DFT results

Sr7In3O2 (#65), under uniaxial strain of -1% in the [100] direction; DFT (r2SCAN); longest distance from In to its first shell of neighbours: 3.822 Å; mean transverse strain: 0.276 %